Compound & Symmetry & Case & Method & Remark & Result & experimental value \\
\hline
Mn$_{2}$FeSi (manganese iron silicide) & F$\bar{4}$3m & - & r2SCAN+DMFT at 600 K with a fixed double counting & - & smaller of the magnetic-ion shares of the valence and conduction band edge states in DMFT, taken as 0 when no gap exists or a wide band sets it 0.00 % & - \\
α-Sn$_{2}$P$_{2}$O$_{7}$ & P2$_{1}$/c & - & r2SCAN shifted to the HSE06 gap & - & energy at which direct absorption first reaches 1 per micrometre 4.58 eV; calculated offset of the absorption onset above the band gap 0.11 eV; energy at which direct absorption first reaches 10 per micrometre 4.93 eV; absorption coefficient at 589 nm from direct transitions 0.00 per μm; ideal solar cell efficiency for a 0.5 μm thick absorber with direct absorption only 0.0 % & - \\
FePdNi$_{2}$N (iron palladium nickel nitride) & P4/mmm & - & MACE-MPA-0 (machine-learned potential) & - & cell volume per atom 11.0 Å³/atom & - \\
antifluorite Mg2Ge & Fm-3m & - & PBEsol+D3(BJ) & doubtful: the gap is so narrow that the bands may be crossed or inverted & calculated direct band gap 1.084 eV & smallest direct gap 1.64 eV (antifluorite, E0 transition at k = 0, tentative assignment, electroreflectance) \\
Bi2Sn3Te6 & R3m & - & r2SCAN+rVV10 & - & calculated energy band gap 0.00 eV & - \\
CaAl2O4 & P21/m & Al on Ca's site & r2SCAN with HSE06 band edges & - & number of unpaired spins in charge state +1 0.00; number of unpaired spins in charge state 0 1; number of unpaired spins in charge state -1 0.00; number of unpaired spins in charge state -2 1 & - \\
ScZnGa intermetallic & P6$_{3}$/mmc & - & DFT (r2SCAN) & - & formation energy -0.58 eV per atom & - \\
YSeS & P2$_{1}$/c & - & DFT (r2SCAN) & - & cell volume per atom 21.6 Å³/atom & - \\